{"formula": "ZrVO4", "sg": "P2/c, monoclinic", "xc": "r²SCAN+U (on a learned potential's structures, which DFT didn't relax again where its forces were small, with any size correction from that potential's own relaxations)", "remark": "here with no correction for the supercell's size", "migration barrier Em for 3D O diffusion by the vacancy mechanism [eV]": 0.90}